First-principles data

lanthanum(III) molybdate [C2/c] by r2SCAN meta-GGA => heat capacity per unit mass at constant volume and 298 K 0.422 J g⁻¹ K⁻¹
Y2NiB4O10 [P21/c] by r²SCAN+U => heat capacity per unit mass at constant volume and 298 K 0.563 J g⁻¹ K⁻¹
AcHICl [R3m] by r²SCAN+rVV10 => heat capacity per unit mass at constant volume and 298 K 0.203 J g⁻¹ K⁻¹